Simulation summary

Task: estimate the r2SCAN result for Sr2MgIrO6 in Fm-3m, No. 225.
Answer: EFG tensor eigenvalue V_zz for Sr 0.20 ×10²¹ V/m², EFG asymmetry (Sr) 0.00, Sr quadrupolar coupling constant C_Q (absolute value) 1.49 MHz, position of the highest-frequency peak in the strontium NQR spectrum 0.249 MHz, EFG tensor eigenvalue V_zz for Mg 0.00 ×10²¹ V/m² and EFG tensor eigenvalue V_zz for O 7.30 ×10²¹ V/m²

Task: estimate the r2SCAN result for PtZn in Pmmn, No. 59.
Answer: unit-cell parameter a 2.792 Å, b-axis length 3.882 Å, lattice constant c 5.362 Å, mass density 14.89 g/cm^3, avg. NN distance r_NN 2.607 Å and mean nearest-neighbour (NN) distance of zinc for a coordination number of 12 2.733 Å

Q: What does r2SCAN+rVV10 give for the CuInS2(110) [I-42d]/BaTiO3(010) [Amm2] interface?
A: The interfacial work of separation is 1.23 J m⁻², the shortest interfacial contact distance is 2.27 Å and the interface dipole Δ is 1.22 eV.

Task: estimate the r2SCAN result for Ca3Al3N5 in P-1, No. 2.
Answer: elastic constant C24 3.2 GPa, elastic constant C25 -6.3 GPa, elastic constant C26 27.8 GPa, elastic constant C34 10.6 GPa, elastic constant C35 -38.7 GPa and elastic constant C36 3.5 GPa

Q: What does PET-OMat-S (machine-learned potential) give for Mo2Pd3Au3 in Pmmm, No. 47 (1 + 1 superlattice)?
A: The V/N is 16.1 Å3/atom.

Q: What does r2SCAN+rVV10 give for Rb2ZrCl4F2 in C2/m, No. 12?
A: The effective mass of electrons is 3.00 mₑ.

Q: What does r2SCAN+rVV10 with HSE06 band edges give for Li_Mg in MgCd4Se5 in I-4, No. 82 (in the growth that favours it most)?
A: The formation energy (charge +1, Fermi level at VBM) is 1.05 eV, the formation energy (charge 0, Fermi level at VBM) is 1.07 eV and the formation energy (charge -1, Fermi level at VBM) is 1.36 eV.

Task: estimate the r2SCAN+rVV10 with HSE06 band edges result for V_Te in MgBe2Te3 in Cc, No. 9 (site 4a at 0.36 0.23 0.63) (remark: further charges may be stable).
Answer: (2+/+) defect level above the top of the valence band 1.22 eV, (2+/+) defect level below the bottom of the conduction band 1.54 eV, (+/0) defect level above the top of the valence band 1.35 eV, (+/0) defect level below the bottom of the conduction band 1.41 eV, (0/-) defect level above the top of the valence band 2.38 eV and (0/-) defect level below the bottom of the conduction band 0.38 eV

Task: estimate the r2SCAN result for LaScSi in I4/mmm, No. 139 (no spin).
Answer: V/N 25.5 Å3/atom

Q: What does r2SCAN give for the (101) surface of BaPtGe3 in I4mm (ending in half a plane of Ba over Ge and Pt)?
A: The work function is 2.61 eV.

Task: estimate the linear response in r2SCAN result for Mo19Si5 in Pmmm, No. 47 (spin-orbit: if heavy).
Answer: λ 0.52

Q: What does HSE06 give for ZnNbO3F in C2/m, No. 12?
A: The theoretical direct gap E_g^dir is 5.49 eV and the theoretical E_g^SOC is 5.40 eV.